Simulation summary

When rhombohedral Ga2Cu2Ca5As4S2 in R-3m is calculated with r²SCAN+rVV10, harmonic, the ω_upper/ω_lower of the lowest phonon gap (r2SCAN, 1 if none) is 1, the zero-point energy (r2SCAN) is 32.1 meV per atom and the vib. entropy (298 K, r2SCAN) is 483 J/(mol K).
When monoclinic NiNb in P21/m (fixed MoNi cell) is calculated with PBEsol+DMFT, the linear specific heat coefficient γ is 5.886 mJ/(mol K²).
When YCu4In in F-43m is calculated with DFT-PBEsol, the min. optical phonon freq. at Γ (imag. as negative) is 109.9 cm⁻¹, the αV/3 (300 K) is 14.46 ×10⁻⁶ K⁻¹, the Grüneisen constant γ at 300 K is 1.938, the CP(T = 300 K) is 146.70 J/(mol K) and the S_298.15 is 213.48 J/(mol K).
When monoclinic PdNi3TiZrHfAs4 in Pm is calculated with DFT-r2SCAN, the convex hull distance ΔE_hull is 21 meV per atom, the cohesive energy is 5.02 eV/atom, the electronic DOS g(EF) is 0.13 per eV per atom, the Sommerfeld parameter γ from the bare DOS at EF is 3.5 mJ/(mol K²), the mass per unit volume is 8.47 g/cm^3 and the spin-orbit-corrected formation energy per atom is -0.813 eV/atom.
We ran PBEsol+DMFT on tetragonal ordered Sc2Hf0.5Ti0.5In3 in I4/mmm and found that its linear specific heat coefficient γ is 17.256 mJ/(mol K²).
When hexagonal Co3Nb2Ge in P63/mmc is calculated with PBEsol+DMFT, the linear specific heat coefficient γ is 20.526 mJ/(mol K²).
We ran r²SCAN+rVV10 on trigonal Sn2Sb2Te5 in P-3m1 and found that its CV at 50 K is 140.4 J/(mol K), its CV at 100 K is 197.1 J/(mol K), its CV at 200 K is 216.9 J/(mol K), its CV at 298 K is 221.4 J/(mol K), its CV at 600 K is 223.2 J/(mol K) and its CV at 1000 K is 224.1 J/(mol K).
We ran DFT-PBEsol on Al2Se5 in I4/m and found that its CP(T = 300 K) is 162.05 J/(mol K), its S_298.15 is 239.89 J/(mol K) and its zero-frequency electronic refractive index (directional average) is 3.200.
We ran PBEsol+DMFT on tetragonal Ir6CrMo in P4/mmm (ε_[100] = -4.5%, uniaxial) and found that its linear specific heat coefficient γ is 38.656 mJ/(mol K²).
When monoclinic silver monofluorophosphate (Ag2PO3F) in C2/c is calculated with DFT-r2SCAN, the S_vib at 50 K is 37.1 J/(mol K), the S_vib at 100 K is 84.0 J/(mol K), the S_vib at 200 K is 151.9 J/(mol K), the S_vib at 298 K is 200.9 J/(mol K), the S_vib at 600 K is 302.4 J/(mol K) and the S_vib at 1000 K is 386.4 J/(mol K).
We ran PBEsol+DMFT on Ca2LuNi7P3 in I-4m2 and found that its linear specific heat coefficient γ is 18.97 mJ/(mol K²).
We ran DFT-r2SCAN on LuPdCuCd in F-43m and found that its convex hull distance ΔE_hull is 82 meV per atom, its cohesive energy is 3.81 eV/atom, its electronic DOS g(EF) is 0.47 per eV per atom, its Sommerfeld parameter γ from the bare DOS at EF is 4.48 mJ/(mol K²) and its mass per unit volume is 10.64 g/cm^3.
We ran PBEsol+DMFT on NbWMoFe in Imm2 and found that its linear specific heat coefficient γ is 26.372 mJ/(mol K²).
When tetragonal VNb2Sb in P42/mmc is calculated with DFT-r2SCAN, the convex hull distance ΔE_hull is 62 meV per atom, the cohesive energy is 5.29 eV/atom, the electronic DOS g(EF) is 0.45 per eV per atom, the Sommerfeld parameter γ from the bare DOS at EF is 4.20 mJ/(mol K²), the mass per unit volume is 8.51 g/cm^3 and the spin-orbit-corrected formation energy per atom is -0.272 eV/atom.
We ran r²SCAN+rVV10 on amorphous Si55B45 oxynitride with 37% N (remark: a learned potential made the glass) and found that its vibrational entropy at 300 K is 1.38 k_B per atom and its zero-point energy is 120 meV per atom.
We ran PBEsol+DMFT on MoCo7 in P-6m2 and found that its linear specific heat coefficient γ is 67.088 mJ/(mol K²).
We ran DFT-r2SCAN on tetragonal Mn2USi2 in I4/mmm and found that its convex hull distance ΔE_hull is 0.0 meV per atom, its cohesive energy is 4.73 eV/atom, its electronic DOS g(EF) is 0.38 per eV per atom, its Sommerfeld parameter γ from the bare DOS at EF is 4.50 mJ/(mol K²), its mass per unit volume is 8.07 g/cm^3 and its spin-orbit-corrected formation energy per atom is -0.483 eV/atom.
We ran PBEsol+DMFT on orthorhombic Ir2Ti2Y in Fmmm and found that its linear specific heat coefficient γ is 12.960 mJ/(mol K²).
When Ti3TaAl2 in P-3m1 is calculated with DFT-r2SCAN, the convex hull distance ΔE_hull is 5 meV per atom, the cohesive energy is 5.21 eV/atom, the electronic DOS g(EF) is 1.05 per eV per atom, the Sommerfeld parameter γ from the bare DOS at EF is 14.82 mJ/(mol K²), the mass per unit volume is 6.36 g/cm^3 and the spin-orbit-corrected formation energy per atom is -0.343 eV/atom.
When FeNiP6 in C2/m is calculated with DFT-r2SCAN, the convex hull distance ΔE_hull is 0.0 meV per atom, the cohesive energy is 4.11 eV/atom, the electronic DOS g(EF) is 0.04 per eV per atom, the Sommerfeld parameter γ from the bare DOS at EF is 0.72 mJ/(mol K²) and the mass per unit volume is 4.32 g/cm^3.
We ran r²SCAN, harmonic, at constant volume on trigonal Zn2MgN2 in P-3m1 and found that its harmonic vibrational heat capacity at 298 K calculated with r2SCAN is 102.0 J/(mol K).
We ran r²SCAN+rVV10 on K2AgU3Se8 in Cm and found that its convex hull distance ΔE_hull is 63 meV per atom, its cohesive energy is 4.51 eV/atom, its electronic DOS g(EF) is 0.11 per eV per atom, its Sommerfeld parameter γ from the bare DOS at EF is 3.6 mJ/(mol K²), its mass per unit volume is 5.64 g/cm^3 and its spin-orbit-corrected formation energy per atom is -1.338 eV/atom.
When cadmium metagermanate perovskite (CdGeO3) is calculated with DFT-r2SCAN, the CV at 50 K is 14.0 J/(mol K), the CV at 100 K is 39.5 J/(mol K), the CV at 200 K is 77.5 J/(mol K), the CV at 298 K is 97.0 J/(mol K), the CV at 600 K is 116.0 J/(mol K) and the CV at 1000 K is 121.5 J/(mol K).
When cubic Zn3Pd2Si in Fd-3m is calculated with DFT-r2SCAN, the convex hull distance ΔE_hull is 61 meV per atom, the cohesive energy is 3.24 eV/atom, the electronic DOS g(EF) is 0.28 per eV per atom, the Sommerfeld parameter γ from the bare DOS at EF is 3.90 mJ/(mol K²) and the mass per unit volume is 8.27 g/cm^3.
We ran r²SCAN+rVV10 on monoclinic Ba2GeSb2 in C2/m and found that its convex hull distance ΔE_hull is 57 meV per atom, its cohesive energy is 3.75 eV/atom, its electronic DOS g(EF) is 0.019 per eV per atom, its Sommerfeld parameter γ from the bare DOS at EF is 0.25 mJ/(mol K²), its mass per unit volume is 5.62 g/cm^3 and its spin-orbit-corrected formation energy per atom is -0.927 eV/atom.
We ran r²SCAN+rVV10 on amorphous La54Y24Al22 oxide (remark: a learned potential made the glass) and found that its vibrational entropy at 300 K is 2.74 k_B per atom and its zero-point energy is 59.6 meV per atom.
We ran PBEsol+DMFT on orthorhombic V2CSn in Ama2 and found that its linear specific heat coefficient γ is 11.884 mJ/(mol K²).
When orthorhombic Mn2LaSiC in Cmcm is calculated with DFT-r2SCAN, the convex hull distance ΔE_hull is 41 meV per atom, the cohesive energy is 4.93 eV/atom, the electronic DOS g(EF) is 0.40 per eV per atom, the Sommerfeld parameter γ from the bare DOS at EF is 4.70 mJ/(mol K²) and the mass per unit volume is 6.00 g/cm^3.
When CaRh3ZnSi in P-6m2 is calculated with DFT-r2SCAN, the convex hull distance ΔE_hull is 51 meV per atom, the cohesive energy is 4.78 eV/atom, the electronic DOS g(EF) is 0.44 per eV per atom, the Sommerfeld parameter γ from the bare DOS at EF is 6.18 mJ/(mol K²) and the mass per unit volume is 7.40 g/cm^3.
We ran r²SCAN, harmonic on tetragonal Al2SiTe in I-42d and found that its ω_upper/ω_lower of the lowest phonon gap (r2SCAN, 1 if none) is 1.04, its zero-point energy (r2SCAN) is 43.3 meV per atom and its vib. entropy (298 K, r2SCAN) is 114.0 J/(mol K).
We ran DFT-PBEsol on orthorhombic GaV in Cmmm (remark: doubtful: it relaxed to a cell whose proportions differ from the given one's by over 8%) and found that its min. optical phonon freq. at Γ (imag. as negative) is 181.9 cm⁻¹, its αV/3 (300 K) is 10.85 ×10⁻⁶ K⁻¹, its Grüneisen constant γ at 300 K is 1.862, its CP(T = 300 K) is 47.90 J/(mol K) and its S_298.15 is 58.84 J/(mol K).
When cubic Al2CuPd in Fm-3m is calculated with DFT-r2SCAN, the convex hull distance ΔE_hull is 23 meV per atom, the cohesive energy is 4.36 eV/atom, the electronic DOS g(EF) is 0.20 per eV per atom, the Sommerfeld parameter γ from the bare DOS at EF is 1.84 mJ/(mol K²) and the mass per unit volume is 6.84 g/cm^3.